Simulation summary

* Ni5Sn5Ta4 in I-4: r2SCAN energy above the ground-state hull 0.0 meV/atom, atomization energy per atom 5.34 eV/atom, D_calc 10.32 g cm⁻³, ΔE_f with SOC -0.239 eV/atom
* CuNa2O10Si4 in P-1: r2SCAN energy above the ground-state hull 7 meV/atom, atomization energy per atom 5.72 eV/atom, D_calc 2.97 g cm⁻³; vs expt.: density = 2.9 g/cm³ (litidionite type, triclinic, single crystal)
* C4H8Br2N4Zn in P21/c: r²SCAN+rVV10 energy above the ground-state hull 197 meV/atom, atomization energy per atom 4.10 eV/atom, D_calc 2.39 g cm⁻³
* CoIMgO6 in P312: r2SCAN energy above the ground-state hull 0.0 meV/atom, atomization energy per atom 3.99 eV/atom, D_calc 5.37 g cm⁻³, ΔE_f with SOC -1.231 eV/atom
* F8Pb2U in I4/mmm: r²SCAN+U energy above the ground-state hull 60 meV/atom, D_calc 6.71 g cm⁻³
* Cl8Li2NpY in P2/m: r²SCAN+rVV10 energy above the ground-state hull 76 meV/atom, atomization energy per atom 4.29 eV/atom, D_calc 3.44 g cm⁻³, ΔE_f with SOC -2.358 eV/atom
* B6BrNa2O10Rb in Pnma: r2SCAN energy above the ground-state hull 0.0 meV/atom, atomization energy per atom 5.99 eV/atom, D_calc 2.81 g cm⁻³
* Ba3GeI2 in Fddd: r²SCAN+rVV10 energy above the ground-state hull 0.0 meV/atom, atomization energy per atom 3.72 eV/atom, D_calc 4.71 g cm⁻³, ΔE_f with SOC -1.433 eV/atom
* C14H15NO5S in Cc: r²SCAN+rVV10 energy above the ground-state hull 206 meV/atom, atomization energy per atom 4.89 eV/atom, D_calc 1.61 g cm⁻³
* As9Ba11In in Iba2: r²SCAN+rVV10 energy above the ground-state hull 0.0 meV/atom, atomization energy per atom 3.93 eV/atom, D_calc 5.41 g cm⁻³
* Ba6FGe2 in P21/c: r2SCAN energy above the ground-state hull 87 meV/atom, atomization energy per atom 3.35 eV/atom, D_calc 4.63 g cm⁻³
* GaV2O5 in P-1: r²SCAN+U energy above the ground-state hull 1 meV/atom, D_calc 5.09 g cm⁻³